Q: What does DFT (r2SCAN) give for Ba1 F8 Hg1 Rb2 (space group P2/m)?
A: The unit cell volume (Z = 1) is 228.2 Å³ and the volume per atom is 19.02 Å³.

Q: What does PET-OMat-S (machine-learned potential) give for As1 Hf1 P1 Zr1 (space group R3m)?
A: The conventional cell volume (hexagonal axes) is 230.2 Å³ and the number of atoms in the cell is 12.